Computed values

Ba2CuTeO6 [C2/m] by BEEF-vdW (remark: it relaxed far from the starting structure; in its own antiferromagnetic order) => net moment per formula unit 0.00 μB
Mo3TeS3 [R-3] by r2SCAN+rVV10 => magnetic moment 0.00 μB/formula unit
CeAu2In [Fm-3m] by HSE06 hybrid DFT (remark: other calculations of this phase find no net moment) => magnetic moment 1.01 μB/formula unit
orthorhombic AuIn5Sc6 [Cmmm] by r2SCAN meta-GGA => total magnetic moment 0.00 μB per formula unit
tetragonal N4Sc4Ti [I4/m] by r2SCAN+rVV10 => magnetic moment 0.00 μB/formula unit
U2Ir3Si [P63/mmc] by r2SCAN meta-GGA (remark: the magnetic order is undecided) => magnetic moment per formula unit 0.00 μB
tetragonal CdCo2MgTe4 [I-4m2] by HSE06 hybrid DFT (remark: another spin order may be lower) => total magnetic moment 1.99 μB per formula unit
cubic Au4GdIn [F-43m] by DFT (PBE) => total magnetic moment 6.99 μB/formula unit
monoclinic GdIO4Sb2 [P2_1/c] by r2SCAN meta-GGA (remark: the magnetic order is undecided) => net moment 0.00 μB/formula unit
Sr2CoOsO6 [I4/m] by r2SCAN meta-GGA => total spin moment per formula unit 0.00 μB
tetragonal CePbRu [P4/nmm] by r2SCAN meta-GGA => net magnetic moment 0.00 μB/formula unit
orthorhombic AlMnTa [Cmcm] by r2SCAN meta-GGA => magnetic moment 0.00 μB/formula unit
monoclinic MnS4Ti2 [C2/m] by DFT (PBEsol) => net magnetic moment 3.21 μB per formula unit
Nd2Ti3O9 [C2/c] by r2SCAN meta-GGA (remark: 4f moments left out) => total spin moment per formula unit 0.00 μB
monoclinic Ir3La6Sn [P2_1/m] by r2SCAN+rVV10 => total spin moment per formula unit 0.00 μB
tetragonal FeMn3N4 [I-42m] by r2SCAN meta-GGA => net moment 7.00 μB/formula unit
orthorhombic Hf2InZr2 [Cmmm] by r2SCAN meta-GGA => magnetic moment per formula unit 0.00 μB
rhombohedral SiO2 (silicon(IV) oxide) [R-3] by r2SCAN+rVV10 => net moment 0.00 μB/formula unit
cubic Al2Ca3F12 [Ia-3d] by r2SCAN+rVV10 => net moment 0.00 μB/formula unit
orthorhombic F7InLi2Mn [Imma] by PBE+U => magnetic moment per formula unit 0.00 μB
CdI2-type titanium(IV) telluride by r2SCAN+D4 => total magnetic moment 0.00 μB/formula unit
CdI2-type VCl2 [P-3m1] by DFT (PBEsol) (remark: in its own antiferromagnetic order) => magnetic moment per formula unit 0.00 μB
hexagonal CsDyS2 [P6_3/mmc] by r2SCAN+rVV10 (remark: 4f moments left out) => M_tot per f.u. 0.00 μB
hexagonal BCr2Ge [P6_3/mmc] by r2SCAN meta-GGA => total magnetic moment 0.00 μB per formula unit